Calculated properties

With PET-MAD-S 1.6 (machine-learned potential), we obtain for a neutral Sn self-interstitial (Sn_{i}) in SnCdSe2 (P-1) (24-atom cell, μ_i = μ_i(pure element)) a formation energy E_f of 2.3 eV.

With PBEsol+SOC, we obtain for a neutral Au antisite on the Nb site (Au_{Nb}) in Au2Nb (I4/mmm) (Nb-rich environment, 27 atoms per supercell) a formation energy E_f of 1.4 eV.

Calculations on a neutral missing Y atom (V_{Y}) in rock salt yttrium(III) nitride (Fm-3m) (Y-rich regime) with r2SCAN meta-GGA yield a formation energy E_f of 8.7 eV.

With r2SCAN+D3(BJ), we obtain for a neutral Hf self-interstitial (Hf_{i}) in Pt2Ta2HfS10 (P-1) (30-atom cell, μ_i = μ_i(pure element)) a formation energy E_f of -2.8 eV.

Calculations on a neutral missing Ru atom (V_{Ru}) in Ru2CoZr3 (P4/mmm) (Ru-rich regime) with r2SCAN meta-GGA yield a formation energy E_f of 2.2 eV.

With r2SCAN+rVV10, we obtain for a neutral Pt-on-Pd antisite in MnPt4PdAs (P4/mmm) (28-atom cell, from the pure elements) a formation energy E_f of 0.0 eV.

With optB86b-vdW, we obtain for a neutral missing Sc atom (V_{Sc}) in Pd3Sc2Mg (P4/mmm) (24-atom cell, μ_i = μ_i(pure element)) (remark: doubtful: it includes the strain energy of another functional's geometry) a formation energy E_f of 2.8 eV.

Calculations on a neutral missing Ga atom (V_{Ga}) (next to 7 Rh and 1 Ru) in Ga3Rh2Ru (P-3m1) (36-atom cell, μ_i = μ_i(pure element)) with HSE06 hybrid DFT (remark: doubtful: it includes the strain energy of another functional's geometry) yield a formation energy E_f of 2.8 eV.

Calculations on a neutral Ta antisite on the Ti site (Ta_{Ti}) in Ta2AlTiC4 (P2/m) (32-atom cell, μ_i = μ_i(pure element)) with r2SCAN meta-GGA (remark: doubtful) yield a formation energy E_f of 0.7 eV.

Calculations on a neutral Mg-on-Sc antisite in SrMg2ScAu4 (R-3m) (32-atom cell, from the pure elements) with SOGGA yield a formation energy E_f of 0.7 eV.

Calculations on a neutral Ge antisite on the Cu site (Ge_{Cu}) (12-fold site) in Cu4Ti3Ge2 (P31m) (27-atom cell, μ_i = μ_i(pure element)) with AM05 (remark: doubtful: it includes the strain energy of another functional's geometry) yield a formation energy E_f of 0.0 eV.

With r2SCAN meta-GGA, we obtain for a neutral missing Ge atom (V_{Ge}) (site 4 of 5) in Ge9C (Cm) (Ge-rich environment, 30 atoms per supercell) a formation energy E_f of 2.6 eV.

Calculations on a neutral Te vacancy in Cd8S5SeTe2 (Pmm2) (32-atom cell, from the pure elements) with MACE-MPA-0 (machine-learned potential) yield a formation energy E_f of 2.3 eV.

With r2SCAN meta-GGA, we obtain for a neutral missing Mo atom (V_{Mo}) in D019 Co3Mo (Mo-rich regime) a formation energy E_f of 3.0 eV.

Calculations on a neutral Zn vacancy in orthorhombic ZnSiN2 (Pna21) (Zn-rich) with r2SCAN meta-GGA yield a formation energy E_f of 5.2 eV.

With HSE06 hybrid DFT, we obtain for a neutral missing O atom (V_{O}) in Zr5N5O2 (C2/m) (36-atom cell, μ_i = μ_i(pure element)) (remark: doubtful: it includes the strain energy of another functional's geometry) a formation energy E_f of 6.1 eV.